Simulation summary

crystal & symmetry & experiment & method & spin-only magnetisation [T] \\
\hline
Sn$_2$Rh$_4$Ni$_2$B & I4/mmm, #139 & - & r²SCAN + spin-orbit coupling & 0.09 \\
CuCoYLa & Amm2, #38 & - & r²SCAN + spin-orbit coupling & 0.06 \\
Ir$_6$FeCr & P4/mmm, #123 & - & r²SCAN + spin-orbit coupling & 0.24 \\
MnZn$_2$SrF$_8$ & I$\bar{4}$, #82 & - & r²SCAN + spin-orbit coupling & 0.38 \\
Fe$_4$Si & I4/m, #87 & - & r²SCAN + spin-orbit coupling & 2.02 \\
Fe2Co3Zn & Cmmm & - & r²SCAN + spin-orbit coupling & 1.80 \\
Ni5RhZn4 & P4/mmm & - & r²SCAN + spin-orbit coupling & 0.20 \\
Y3VFe8 & R3m & - & r²SCAN + spin-orbit coupling & 0.85 \\
SnCo$_3$Ti$_2$ & P$\bar{3}$m1, #164 & - & r²SCAN + spin-orbit coupling & 0.42 \\
Ca2Ag2F7 & C2/m & - & r²SCAN + spin-orbit coupling & 0.06 \\
CoFeHf & Imma, #74 & - & r²SCAN + spin-orbit coupling & 0.81 \\
Co$_2$Mn & C2/m, #12 & - & r²SCAN + spin-orbit coupling & 2.35 \\
Ga$_4$Ir$_5$Co & P4/mmm, #123 & - & r²SCAN + spin-orbit coupling & 0.26 \\
PtCo$_4$Sc$_5$ & P4/mmm, #123 & - & r²SCAN + spin-orbit coupling & 0.09 \\
Fe$_{15}$Mn & Pm$\bar{3}$m, #221 & - & r²SCAN + spin-orbit coupling & 2.19 \\
PdCo$_7$ & P$\bar{6}$m2, #187 & - & r²SCAN + spin-orbit coupling & 1.69 \\
AlCo$_2$ & Cmcm, #63 & - & r²SCAN + spin-orbit coupling & 0.97 \\
Ni5Pd2 & Ibam & - & r²SCAN + spin-orbit coupling & 0.61 \\
nickel & R$\bar{3}$m, #166 & Ni (fcc, Fm-3m): saturation magnetisation 0.616 T (293 K) & r²SCAN + spin-orbit coupling & 0.78 \\
PtRhFeTa & Pmmm, #47 & - & r²SCAN + spin-orbit coupling & 0.39 \\
CoMoP & P$\bar{6}$2m, #189 & - & r²SCAN + spin-orbit coupling & 0.06 \\
Ni$_5$Si & Cm, #8 & - & r²SCAN + spin-orbit coupling & 0.32 \\
CuMn$_2$P$_2$O$_8$ & P$\bar{1}$, #2 & - & r²SCAN + spin-orbit coupling & 0.68 \\
Co$_2$Te$_3$ & R$\bar{3}$c, #167 & - & r²SCAN + spin-orbit coupling & 0.22 \\